With r2SCAN+rVV10, we obtain for ML GeSe contacted by In(001) an unrelaxed work of adhesion of 0.492 J m-2, a monolayer–substrate separation of 3.099 Å, a work function Φ of the contact of 4.042 eV and a vacuum level (VL) shift due to the added sheet of 0.093 eV.

With DFT (r2SCAN), we obtain for VFe4 (I4/m, No. 87) a wavelength of the reflectance dip of 450 nm and a R at the reflectance dip of 51 %.

With hybrid DFT (HSE06), we obtain for ZnAl2GeN4 (I-42m, No. 121) a calculated bandgap energy of 4.23 eV.

With vdW-DF-cx, we obtain for TaRu3Si2 (P4/mmm) an atomic volume of 13.4 Å³/atom.